rock-salt AgBr (Fm-3m) | r²SCAN + spin-orbit coupling | valence spin splitting: 0.00 meV | valence spin splitting coefficient α: 0.00 eV Å | conduction spin splitting: 0.00 meV | conduction spin splitting coefficient α: 0.00 eV Å
Cu2HgGeTe2Se2 (C2) | r²SCAN+rVV10 | quadrupole coupling size (Ge): 6.32 MHz | highest NQR line (Ge): 1.05 MHz | field gradient Vzz (Te): 40.9 ×10²¹ V/m² | field gradient's asymmetry (Te): 0.64 | field gradient Vzz (Se): 25.0 ×10²¹ V/m² | field gradient's asymmetry (Se): 0.50
CsLiBaF4 (cesium lithium barium fluoride) (Cmcm, no. 63) | r²SCAN + spin-orbit coupling | valence spin splitting: 0.00 meV | valence spin splitting coefficient α: 0.00 eV Å | conduction spin splitting: 0.00 meV | conduction spin splitting coefficient α: 0.00 eV Å
Ba2CaPd3O6 (barium calcium palladium oxide) (Fmmm, no. 69), La_Ba, 8f lattice site located at 0.25, 0.25, 0.25 | r²SCAN with HSE06 band edges (remark: further charges may be stable) | unpaired electrons (charge +1): 0.00 | unpaired electrons (charge 0): 1
Nb-Pd-In compound Nb2PdIn (Pmma, no. 51) | r²SCAN | quadrupole coupling size (In): 80.6 MHz | highest NQR line (In): 12.4 MHz
Fe-Ir compound Fe3Ir, (100)-oriented slab, ~8 Å slab cut parallel to {0001} of the hexagonal parent structure, with Co occupying the outermost Fe sites | HISS | calculated band gap: 0.00 eV
MgCd2Zn3O6 (P3m1) | GGA-PBEsol | shear modulus (Hill average): 28.84 GPa | Young's modulus (Hill average): 80.16 GPa | elastic constant C11: 158.3 GPa | elastic constant C12: 96.71 GPa | elastic constant C13: 97.67 GPa | elastic constant C33: 195.7 GPa
CaZrP2 (calcium zirconium phosphide) (R-3m, no. 166) | r²SCAN | mean Bader charge (Ca): 1.42 e | mean Bader charge (Zr): 1.93 e | mean Bader charge (P): -1.67 e
Zr7TaN8 (Fm-3m) | r²SCAN with the coupling to phonons | Sommerfeld coefficient γ in r2SCAN: 27.02 mJ/(mol K²)
Ba2GaSnP (barium gallium tin phosphide) (P21/m, no. 11) | r²SCAN+rVV10 | shear modulus: 18.7 GPa | Young's modulus: 47.1 GPa | Poisson ratio: 0.26 | density: 4.77 g/cm³ | hydrostatic bulk modulus: 32.1 GPa | universal anisotropy index: 0.55
aluminum niobate (AlNbO4) (Pnc2, no. 30) | BLYP+U (remark: doubtful) | mean electron effective mass: 3.09 electron masses
Gd8Sn3O8 (gadolinium tin oxide) (C2/m, no. 12) | r²SCAN | net magnetic moment: 0.00 μB per atom
LaTa3O9 (lanthanum tantalum oxide) (P21/m, no. 11) | HSE | electronic permittivity: 4.51 | refractive index: 2.12 | birefringence: 0.128 | reflectance below the gap: 0.129 | electronic polarisability: 22.0 Å³ per formula unit
Mn4Co8Ge3Si (R-3m, no. 166) | r²SCAN | plasma frequency: 4.45 eV | rms Fermi velocity: 5.43 ×10⁵ m/s | resistivity times mean free path: 14.3 ×10⁻¹⁶ Ω m² | lowest plasma frequency: 4.14 eV | highest plasma frequency: 4.59 eV | resistivity times mean free path along best axis: 13.4 ×10⁻¹⁶ Ω m²
PtGeSe (P21/c, no. 14) | r²SCAN | interband onset: 0.67 eV | sunlight absorbed by an opaque piece: 53 % | daylight through a 10 nm film: 18 % | width of hyperbolic range: 0.00 eV | mean interband ε2 from 800 to 2500 nm: 4.8
Y3IrSi2 (Pnma) | r²SCAN | states at the Fermi level: 0.49 per eV per atom
α-alumina (R-3c, no. 167), Ge_Al | r²SCAN (remark: some electrons of Ge_Al(-3) may be the host's own) | metastable transition level above valence band (-2/-3): 7.09 eV
Cs2BaZn2Te4 (cesium barium zinc telluride) (C2/m, no. 12) | GGA-PBEsol | calculated smallest direct gap: 1.220 eV
SiS2 (P-3m1), on the lattice of SiSe2 | HSE06+BSE | binding energy of the lowest direct exciton: 0.395 eV
Pm-3m Ti3InN(111) on P63/mmc WSe2(0001) | r²SCAN+rVV10 (remark: this method failed a lab check: work of separation) | work of separation: 1.10 J/m²
Na2CuHgF8 (P-1) | r²SCAN | effective density of valence states at 300 K: 1.4e+21 per cm³ | distance to the next valence band of its spin: 0.78 eV | distance to the valence top of the other spin: 0.79 eV
Zr5Sn4O15 (zirconium tin oxide) (P-1, no. 2) | r²SCAN | bulk modulus: 120 GPa
CsCu5Se3 (cesium copper selenide) (Pmma, no. 51), (001) slab, Cs-terminated, with 2 Se beneath | r²SCAN (remark: The ionisation energy lies outside the usual range, so it may be wrong) | outer atoms move out from slab middle (Cs): -0.48 Å
LTT Nd2NiO4 | r²SCAN+U (remark: 4f levels left out) | energy above hull: 26 meV/atom | density: 7.41 g/cm³ | net moment without 4f moments: 0.00 μB per formula unit
Mg2Pd2Si3 (magnesium palladium silicide) (C2/m, no. 12) | r²SCAN | field gradient Vzz (Mg): -0.78 ×10²¹ V/m² | field gradient's asymmetry (Mg): 0.76 | quadrupole coupling size (Mg): 3.75 MHz | highest NQR line (Mg): 1.03 MHz | field gradient Vzz (Pd): 2.64 ×10²¹ V/m² | field gradient's asymmetry (Pd): 0.29
Ti3TaC4 (Pm-3m) | r²SCAN | states at Fermi level with spin-orbit coupling: 0.21 per eV per atom | cohesive energy with spin-orbit coupling: 7.45 eV/atom
Cs2ReO3Cl3 (Pnma, no. 62) | r²SCAN+rVV10 | mean Bader charge (Cs): 0.90 e | mean Bader charge (Re): 2.80 e | mean Bader charge (O): -0.86 e | mean Bader charge (Cl): -0.67 e
Sr2MnUO6 (P21/c) | r²SCAN+U | Curie temperature: 25 K | mean field temperature: 37 K | Curie Weiss temperature: 37 K | magnon bandwidth: 7.4 meV
orthorhombic perovskite zinc metagermanate, neutral V_Ge, Ge-rich | r²SCAN | formation energy: 9.63 eV
MnPS (Pmn21, no. 31) | r²SCAN (remark: With all its spins parallel, the crystal lies 3.5 meV per spin above this order in r2SCAN, which is far less than in the model. So its spins don't follow the model, and none of these values can be relied on) | mean spins with what they induce (Mn): 3.75 μB
Na2PtC2 (sodium platinum carbide) (P-3m1, no. 164) | r²SCAN + spin-orbit coupling (remark: The undoped crystal's own electrons and holes change the coefficient by 10 μV/K or more up to 10¹⁹ per cm³ at 300 K, up to 10²⁰ at 600 K and up to 10²⁰ at 900 K, and the second set's often at heavier doping and lower temperature too. Those values, of which some even have their sign reversed, hang on the gap, and on giving electrons and holes the same relaxation time. r2SCAN usually makes a gap too narrow. HSE06 gives these bands a gap of 0.62 eV) | undoped Seebeck coefficient (a, 300 K): -344 μV/K | undoped Seebeck coefficient (a, 600 K): -241 μV/K | undoped Seebeck coefficient (a, 900 K): -212 μV/K | undoped Seebeck coefficient (c, 300 K): -98 μV/K | undoped Seebeck coefficient (c, 600 K): -13 μV/K | undoped Seebeck coefficient (c, 900 K): 12 μV/K
W(111)/WSSe monolayer (S side down) junction | r²SCAN+rVV10 (remark: the sheet didn't stay whole) | unrelaxed work of separation: 2.250 J/m² | spacing: 1.819 Å | work function of the contact: 4.206 eV